First-principles data

| crystal | space group | functional | remark | total magnetic moment [μB/formula unit] |
|---|---|---|---|---|
| SrPr4Sn15 | P4/mmm | OFR2 | 4f moments left out | 0.00 |
| Zr3FeZn2 | P4/mmm | HSEsol | doubtful: the run may have ended in a false, metastable or unconverged electronic or spin state | 0.42 |